Calculated properties

Q: What does r²SCAN+rVV10 give for tetragonal NaSbBr2Cl4 [P4_2/m]?
A: The absolute value of eQV_zz/h at the antimony nucleus is 45.4 MHz, the highest Sb NQR frequency is 13.6 MHz, the electric field gradient (EFG) Vzz at bromine nuclei is 55.3 ×10²¹ V/m², the electric field gradient asymmetry η at the bromine nucleus is 0.09, the absolute value of eQV_zz/h at the bromine nucleus is 413 MHz and the highest Br NQR frequency is 207 MHz.

Task: estimate the r²SCAN+U result for monoclinic BaGaUO5 [C2/c].
Answer: absolute value of eQV_zz/h at the gallium nucleus 8.21 MHz and highest Ga NQR frequency 4.38 MHz